With DFT (r2SCAN), we obtain for tetragonal potassium sodium platinum hydride (KNa3Pt2H4) (space group P-4m2) a theoretical density of 4.506 g/cm³, an average nearest-neighbor distance of 1.997 Å, a length of lattice vector a of 5.011 Å, a lattice parameter c of 7.370 Å and a ⟨d⟩ from the Na site to its 4 NNs of 2.513 Å.

With DFT (r2SCAN), we obtain for rhombohedral radium tantalum vanadium oxide (RaTa2V2O11) (space group R-3m) an E above hull of 0.0 meV per atom, a cohesive energy Ec of 6.60 eV per atom, a theoretical density of 5.57 g/cm³ and a formation energy E_f calculated with spin–orbit coupling (SOC) of -2.976 eV per atom.

Calculations on K2NiF4-type rubidium tetrafluorozincate with DFT (r2SCAN) yield a frequency of the lowest Γ-point optical mode (negative values denote imaginary frequencies) of 78.61 cm⁻¹, an average ε∞ of 2.203, an orientationally averaged refractive index in the long-wavelength limit of 1.484 and a Δn (ne − no) of -0.009.

With HSE06 + spin-orbit coupling, we obtain for hole transport in monoclinic TlBa2(OH)7 (space group C2/c) (remark: The holes are so heavy that they may hop rather than move in bands, which the calculation assumes) a max. power factor/τ (T = 900 K) of 5.2 ×10¹⁰ W/(m K² s).

Calculations on a (010) slab of monoclinic tin ruthenium telluride (SnRuTe) (space group P21/c) (top layer Sn, then Te) with DFT (r2SCAN) yield a tensile surface stress τ averaged over in-plane directions of 0.3 N/m.

Calculations on cubic Ag-Au compound AgAu7 (space group Fm-3m) with DFT (r2SCAN) yield a Fermi-level DOS projected onto Ag 4d orbitals (per eV per Ag atom) of 0.034 and a Fermi-level DOS projected onto Au 5d orbitals (per eV per Au atom) of 0.083.

Calculations on monoclinic yttrium zirconium iron germanide (YZrFeGe2) (space group C2/m) with MACE-MPA-0 (machine-learned potential) yield an incompressibility of 106 GPa.

Calculations on hexagonal terbium copper germanide (TbCuGe) (space group P63mc) with DFT (r2SCAN) yield a volume-normalised absorption cross-section of a small spherical particle in water over 400–700 nm of 20 μm²/μm³ and a volume-normalised absorption cross-section of a small spherical particle in water over 700–1350 nm of 3.3 μm²/μm³.

With hybrid DFT (HSE06), we obtain for AsNO (space group Cc) a mean atomic volume of 15.2 Å³/atom.

With r2SCAN+rVV10, we obtain for amorphous Ge31In18S41Te10 (remark: a learned potential made the glass; this method failed its lab check; its conductivities tend to be low) a thermal conductivity at 100 K from Allen-Feldman theory of 0.190 W/m·K, a thermal conductivity at 150 K from Allen-Feldman theory of 0.209 W/m·K, a thermal conductivity at 200 K from Allen-Feldman theory of 0.217 W/m·K, a thermal conductivity at 250 K from Allen-Feldman theory of 0.222 W/m·K, a thermal conductivity at 400 K from Allen-Feldman theory of 0.228 W/m·K and a thermal conductivity at 500 K from Allen-Feldman theory of 0.229 W/m·K.

With r2SCAN+U, we obtain for the (001) surface of Mg2NiTa2O8 (space group C2/c) (ending in O over 2 O) an onset of empty surface states below the bulk CB edge of 0.60 eV and a tensile surface stress τ averaged over in-plane directions of 2.5 N/m.

With DFT (r2SCAN), we obtain for Sc5MgB4N4 (space group R-3m) an incompressibility of 180 GPa.